Simulation summary

Compound & Space group & Functional & Result \\
\hline
CaCd3F8 & Pm-3m, #221 & PBE & unit cell volume 165.5 Å³; number of formula units Z 1 \\
Sr2NiIr2 & P4/mbm, #127 & r²SCAN & unit cell volume (10 atoms) 209.3 Å³ \\
CsPbClBr2 & P4/mmm, #123 & PBE & unit cell volume (5 atoms) 206.6 Å³ \\
PbHf15O32 & Im-3m & r²SCAN & unit cell volume (96 atoms) 1034 Å³ \\
AlGa3SbAs3 & R3m, #160 & PBEsol & unit cell volume (hexagonal axes, 24 atoms) 580.5 Å³ \\
In4Se3S & P-6m2 & PBE+D3(BJ) & unit cell volume 452.0 Å³; number of formula units Z 2 \\
LaBiO2Cl2 & P4mm, #99 & r2SCAN-L & unit cell volume 114.6 Å³; number of formula units Z 1 \\
Ba3Zr2SnO9 & P-3m1, #164 & PBEsol & unit cell volume (15 atoms) 215.8 Å³; volume per atom 14.39 Å³ \\
L10 PtPd & - & r²SCAN & unit cell volume (Z = 1) 30.48 Å³ \\
Y2NiSnSe6 & P21/m, #11 & r2SCAN+rVV10 & unit cell volume (20 atoms) 464.0 Å³ \\
Ag2ZnGeS4 & I-42m, #121 & optPBE-vdW & unit cell volume 357.6 Å³; number of formula units Z 2 \\
Sc10RuAg3 & P63/mmc, #194 & r²SCAN & unit cell volume 603.1 Å³; number of atoms in the cell 28; volume per atom 21.54 Å³ \\
SrBe2P2 & I4/mmm & r²SCAN & unit cell volume 168.4 Å³; number of atoms in the cell 10 \\
CaPbHgO2Cl2 & Cm, #8 & HSE06 & unit cell volume (Z = 2) 295.7 Å³ \\
MgTiAu4 & P4/mmm, #123 & PBEsol & unit cell volume 100.7 Å³; number of formula units Z 1 \\
PtNiGeSi & Pm, #6 & PET-OMat-S (machine-learned potential) & unit cell volume 117.0 Å³; number of formula units Z 2 \\